| compound | space group | theory | average QTAIM charge of Pb [e] | average QTAIM charge of C [e] | average QTAIM charge of H [e] | average QTAIM charge of S [e] |
|---|---|---|---|---|---|---|
| monoclinic C6H4PbS2 | #14 | r2SCAN+rVV10 | 1.09 | -0.07 | 0.06 | -0.46 |